Simulation summary

Zn9Ga4Te11 [Cm] by r²SCAN -> cell volume V 1371 Å³, number of formula units Z 2
AlBSb2 [P-4m2] by PBEsol -> cell volume V 184.1 Å³, number of formula units Z 2
NiPt3Si8 [Pm-3m] by r²SCAN -> cell volume V (12 atoms) 183.1 Å³
RhHfO2(BO3) [P21/c] by r²SCAN -> cell volume V 321.0 Å³, number of atoms in the cell 32
SnSi3O8 [P3] by rigid-ion Morse (force field) -> cell volume V 221.9 Å³, number of formula units Z 1, volume per atom 18.49 Å³
In2MnSnS4 [I-42m] by PBEsol -> cell volume V 369.3 Å³, number of formula units Z 2, volume per atom 23.08 Å³
Ni2AgCuIn2 [P-6m2] by r²SCAN -> cell volume V (6 atoms) 92.07 Å³
ilmenite sodium metabismuthate by SevenNet-l3i5 (machine-learned potential) -> cell volume V (hexagonal axes) 454.7 Å³, number of formula units Z 6
Nb4Ru [Fmmm] by PET-OMat-S (machine-learned potential) -> cell volume V 348.8 Å³, number of formula units Z 4
SnSiGe5C [Cm] by r²SCAN -> cell volume V (16 atoms) 328.9 Å³
mercury(II) sulfide [P63mc] by Stillinger-Weber (force field) -> cell volume V 402.0 Å³, number of atoms in the cell 16, volume per atom 25.13 Å³
MnFeS2 [P-4m2] by LDA (remark: doubtful) -> cell volume V (4 atoms) 61.06 Å³
Ba3La8SbF32 [P1] by PBE0 -> cell volume V (Z = 1) 650.3 Å³
Ba5TaNb3O15 [P3m1] by r²SCAN -> cell volume V (24 atoms) 345.7 Å³
Al5P4Sb [Imm2] by PET-MAD-S 1.6 (machine-learned potential) -> cell volume V 441.5 Å³, number of formula units Z 2
CaMgLaPt2 [F222] by PBEsol -> cell volume V (Z = 4) 454.6 Å³, volume per atom 22.73 Å³